V₂LiO₂F₃ [Cc] by r2SCAN+U shifted to the HSE06 gap => calculated absorption onset relative to the band gap 0.07 eV, energy at which direct absorption first reaches 10 per micrometre 2.84 eV, optical absorption coefficient for vertical transitions at a wavelength of 589 nm 0.00 per μm, limiting efficiency of a 0.5-micrometre-thick solar cell based on the direct absorption spectrum 8.5 %
ZnCa₂AsP [Cmc2₁], 600 K by r2SCAN => median speed of the phonons responsible for heat conduction along the hardest heat-flow direction 2.1 km/s, median lifetime of heat-carrying phonons along the direction of lowest thermal conductivity 4.5 ps
Ir₂RhFe₂Y₂B₄ [Fmmm], 193Ir Mössbauer parameters by r2SCAN => δIS (Ir, rel. to Ir metal) 1.14 mm/s
bct In(110) on a tetragonal LuVO₄(110) substrate by r2SCAN+rVV10 (remark: this method failed a lab check: work of separation) => interfacial work of separation 0.43 J/m²
Ca₃Au₇Si₂ (calcium gold silicide) [P2/m] by r2SCAN => average Ca Bader charge 1.48 e, average Au Bader charge -0.87 e, average Si Bader charge 0.82 e
tantalum diantimonide (TaSb₂) [C2/m] by HSE06 with spin–orbit coupling => ratio of electrical conductivity to relaxation time at 300 K without doping 22 ×10¹⁸ per Ω m s, ratio of electrical conductivity to relaxation time at 600 K without doping 27 ×10¹⁸ per Ω m s, ratio of electrical conductivity to relaxation time at 900 K without doping 33 ×10¹⁸ per Ω m s
Cs₆SrBr₈ (cesium strontium bromide) [R3̄] by r2SCAN+rVV10 => effective mass of electrons in the (001) plane 0.42 m₀, electron effective mass along the c axis 0.41 m₀
FrNa2TaO4 [I-42m] by PET-MAD-S 1.6 (machine-learned potential) (remark: without LO-TO splitting) => highest Γ-point phonon frequency 834 cm^-1
amorphous (ZrO₂)₀.₆₂₄(Ta₂O₅)₀.₁₅₆(TiO₂)₀.₂₂ by r2SCAN+rVV10 (remark: a learned potential made the glass) => average Born effective charge of O -2.55 e, average Born effective charge of Ta 6.02 e, average Born effective charge of Ti 4.80 e, average Born effective charge of Zr 5.36 e
Ba₄Zn₃Bi₈ intermetallic [P4̄m2] by r2SCAN+rVV10 => Re(ε) at 633 nm 4.9, ε″(633 nm) 6.8
KLi₂CeCl₆ (potassium lithium cerium chloride) [R3] by r2SCAN+U => volume 25.2 Å³/atom
VMnIrRh [Pmmm], +3% biaxial strain in the (001) plane by LDA => density of states within about 0.2 eV of the Fermi energy 0.877 states/eV per atom, mean Fermi velocity ⟨vF⟩ 4.193 10⁵ m/s, spin polarisation of the electronic states near the Fermi level -17.94 %, largest atomic spin magnetic moment 1.746 Bohr magnetons, orbital part of the moment on the most strongly magnetic element 0.025 Bohr magnetons, strain-induced change in total energy 29.14 meV atom⁻¹
In₂AlN₃ (indium aluminum nitride) [Cmc2₁] by r2SCAN => me* along a 0.16 m₀, electron effective mass along [010] 0.17 m₀, electron effective mass along the c axis 0.17 m₀
NaCl-type HoAs(100) on an orthorhombic TaVO₅(100) substrate by r2SCAN+rVV10 (remark: this method failed a lab check: work of separation) => interfacial work of separation 0.50 J/m²
Sr₂ZrO₄ (strontium zirconium oxide) [Pbam], As_O (5-fold site), 1/16 substitution by BLYP => total spin moment ms of the cell 1.001 Bohr magnetons, largest atomic spin magnetic moment 0.355 Bohr magnetons
Y₄SeS₃Te₂ [C2] by PET-OMAD-S (machine-learned potential) => volume 29.5 Å³/atom
Fm-3m CaTe(100) on Fddd Sc2S3(111) by r2SCAN+rVV10 with HSE06 band edges => barrier height for holes going from the film to the substrate 1.51 eV, barrier height for electrons going from the substrate to the film 1.60 eV
La₈Ir₃ intermetallic [R3̄] by r2SCAN => imaginary part of the interband dielectric function at 3 eV 12, imaginary part of the interband dielectric function at 5 eV 7.3
Na4Y3BiO8 [R-3m] by HSE06 => calculated band gap in the presence of spin-orbit coupling 3.77 eV
cubic MgPd(110) on a cubic LaZn(110) substrate by r2SCAN+rVV10 => interfacial work of separation 2.04 J/m², shortest interatomic distance across the interface 2.59 Å, contact potential difference Φ(film) − Φ(substrate) 1.07 eV
praseodymium formate (Pr(HCO₂)₃) [R3m] by r2SCAN => maximum Pockels coefficient r_max 3.74 pm/V, max. electro-optic FOM (n³r) 18.6 pm/V, highest n³r normalized by the relative permittivity in the field direction 2.58 pm/V
Co₁₄NiPd intermetallic [Amm2] by r2SCAN => saturation magnetization 1.74 T, spin polarization of the density of states at the Fermi level -70 %
NiTi₂S₄ (nickel titanium sulfide) [C2/m] by r2SCAN => average Ni Bader charge 0.69 e, average Ti Bader charge 1.73 e, average S Bader charge -1.04 e
NbVGaC [P63mc] by r2SCAN => ⟨ε2^inter⟩ (800–2500 nm) 27
(010)-oriented RbCON₄H surface [P1̄], top layer Rb, then O, from the bulk band edges by r2SCAN => surface EA 0.26 eV
cubic Fe(110) on a rhombohedral B₆As(011̄2) substrate by r2SCAN+rVV10 (remark: this method failed a lab check: work of separation) => interfacial work of separation 3.55 J/m²
CaAg2Te2 [P-3m1], holes by r2SCAN with spin–orbit coupling => maximum power factor per unit relaxation time (PF/τ) at 300 K 6.3 ×10¹⁰ W/(m K² s), maximum power factor per unit relaxation time (PF/τ) at 600 K 18 ×10¹⁰ W/(m K² s), maximum power factor per unit relaxation time (PF/τ) at 900 K 32 ×10¹⁰ W/(m K² s)
ScMnPd14 [P4/mmm] by r2SCAN => formation energy per atom -0.32 eV/atom
BaSr₂CaTe₄ (barium strontium calcium telluride) [P2/m] by r2SCAN => formation energy per atom -2.01 eV/atom
CmO₂ [Fm3̄m] by EV93 => largest atomic spin magnetic moment 6.296 Bohr magnetons
VWCr₃ intermetallic [Cmcm] by r2SCAN => size of the spin moment per vanadium atom with spin-orbit interaction included 1.21 Bohr magnetons, size of the spin moment per tungsten atom with spin-orbit interaction included 0.46 Bohr magnetons
C₈H₄IO₃Re [P2₁2₁2₁] by r2SCAN+rVV10 => calculated min. direct gap (incl. SOC) 3.88 eV